Simulation summary

Crystal; Symmetry; Case; Functional; Remark; Result
Cu₂MgSiSe₃S; No. 8; hole transport; r2SCAN+SOC; -; "S (300 K, doping 1e+18 cm⁻³) 567 uV/K; S (300 K, doping 1e+19 cm⁻³) 372 uV/K; S (300 K, doping 1e+20 cm⁻³) 195 uV/K; S (300 K, doping 1e+21 cm⁻³) 92 uV/K"
Al2AsP; I-42d; electrons; r2SCAN+SOC; -; "S (300 K, doping 1e+18 cm⁻³) -458 uV/K; S (300 K, doping 1e+19 cm⁻³) -264 uV/K; S (300 K, doping 1e+20 cm⁻³) -99 uV/K; S (300 K, doping 1e+21 cm⁻³) -25 uV/K"
AgC₂O₂; No. 14; electrons in the conduction band; r2SCAN+SOC; -; "S (300 K, doping 1e+18 cm⁻³) -426 uV/K; S (300 K, doping 1e+19 cm⁻³) -234 uV/K; S (300 K, doping 1e+20 cm⁻³) -80 uV/K"
Sr₂RhTaO₆; No. 87; electrons in the conduction band; r2SCAN+SOC; -; "S (300 K, doping 1e+18 cm⁻³) -552 uV/K; S (300 K, doping 1e+19 cm⁻³) -354 uV/K; S (300 K, doping 1e+20 cm⁻³) -160 uV/K; S (300 K, doping 1e+21 cm⁻³) -58 uV/K"
MgInGaF6; P312; electrons; HSE06+SOC; -; "S (300 K, doping 1e+18 cm⁻³) -571 uV/K; S (300 K, doping 1e+19 cm⁻³) -375 uV/K; S (300 K, doping 1e+20 cm⁻³) -192 uV/K; S (300 K, doping 1e+21 cm⁻³) -60 uV/K"
BaRh₂B₂; No. 139; electrons in the conduction band; r2SCAN+SOC; The undoped crystal's own electrons and holes change the coefficient by 10 μV/K or more up to 10²¹ per cm³ at 300 K, up to 10²¹ at 600 K and up to 10²¹ at 900 K, and the second set's often at heavier doping and lower temperature too. Those values, of which some even have their sign reversed, hang on the overlap, and on giving electrons and holes the same relaxation time. r2SCAN can close a real gap; "S (300 K, doping 1e+18 cm⁻³) 14 uV/K; S (300 K, doping 1e+19 cm⁻³) 14 uV/K; S (300 K, doping 1e+20 cm⁻³) 14 uV/K; S (300 K, doping 1e+21 cm⁻³) 4 uV/K"
Ag₂HgSiSeS₃; No. 8; hole transport; HSE06+SOC; -; "S (300 K, doping 1e+18 cm⁻³) 576 uV/K; S (300 K, doping 1e+19 cm⁻³) 378 uV/K; S (300 K, doping 1e+20 cm⁻³) 188 uV/K; S (300 K, doping 1e+21 cm⁻³) 49 uV/K"
ordered Mg₀.₂₅Cd₀.₇₅Te; No. 121; electrons in the conduction band; HSE06+SOC; -; "S (300 K, doping 1e+18 cm⁻³) -234 uV/K; S (300 K, doping 1e+19 cm⁻³) -82 uV/K; S (300 K, doping 1e+20 cm⁻³) -22 uV/K"
NaSmTe₂; No. 166; hole transport; HSE06; -; "S (300 K, doping 1e+18 cm⁻³) 496 uV/K; S (300 K, doping 1e+19 cm⁻³) 302 uV/K; S (300 K, doping 1e+20 cm⁻³) 141 uV/K; S (300 K, doping 1e+21 cm⁻³) 50 uV/K"
Rb₂H₇P₃O₉; No. 2; electrons in the conduction band; r2SCAN+SOC; -; "S (300 K, doping 1e+18 cm⁻³) -592 uV/K; S (300 K, doping 1e+19 cm⁻³) -394 uV/K; S (300 K, doping 1e+20 cm⁻³) -207 uV/K; S (300 K, doping 1e+21 cm⁻³) -52 uV/K"
CrN₂; No. 187; electrons in the conduction band; HSE06+SOC; -; "S (300 K, doping 1e+18 cm⁻³) -503 uV/K; S (300 K, doping 1e+19 cm⁻³) -308 uV/K; S (300 K, doping 1e+20 cm⁻³) -134 uV/K; S (300 K, doping 1e+21 cm⁻³) -42 uV/K"
ordered Ba₀.₅Sr₀.₅TiN₂; No. 99; electrons in the conduction band; HSE06+SOC; -; "S (300 K, doping 1e+18 cm⁻³) -465 uV/K; S (300 K, doping 1e+19 cm⁻³) -267 uV/K; S (300 K, doping 1e+20 cm⁻³) -81 uV/K"